With r2SCAN meta-GGA, we obtain for Pd8Ga2Sn (#12) a heat of formation of -0.51 eV atom⁻¹. With r2SCAN meta-GGA, we obtain for a neutral vacant vanadium site (site 4 of 7) in V13Pd3 (#38) (calculated in a cell of 32 atoms) an electronic DOS in a window of about ±0.4 eV centered on the Fermi energy of 1.054 states/eV per atom. With r2SCAN meta-GGA, we obtain for Ca2ZrSnO6 (#146) a one-dimensional rms displacement of Ca atoms at 298 K of 0.083 Å, a one-dimensional rms displacement of Zr atoms at 298 K of 0.058 Å, a one-dimensional rms displacement of Sn atoms at 298 K of 0.055 Å and a one-dimensional rms displacement of O atoms at 298 K of 0.082 Å. Calculations on Zr2CoPtSi2 (C2/m) with HISS yield an electronic DOS in a window of about ±0.2 eV centered on the Fermi energy of 0.312 states/eV per atom, an isotropic shear modulus μ (Hill approximation) of 129.2 GPa, a Hill-averaged Young's modulus of 319.7 GPa, a polycrystalline Poisson's ratio ν (Hill average) of 0.238, a speed of sound (longitudinal, polycrystalline) of 6.487 km/s and a transverse wave speed cT in a polycrystalline solid of 3.805 km/s.